DFT results

[r²SCAN] potassium palladium cadmium chloride (K2PdCd2Cl8) (#12): volume of the conventional unit cell = 664.4 Å³, number of atoms in the cell = 26, volume per atom = 25.55 Å³
[PBE] Tl2AgI3 (R-3): volume of the conventional unit cell (hexagonal axes) = 2022 Å³, number of atoms in the cell = 54
[LDA] yttrium zirconium scandium phosphide (Y2ZrScP2) (#71): volume of the conventional unit cell = 234.9 Å³, number of formula units Z = 2, volume per atom = 19.58 Å³
[r2SCAN+rVV10] NaAlI4 (Pmn21): volume of the conventional unit cell (12 atoms) = 479.4 Å³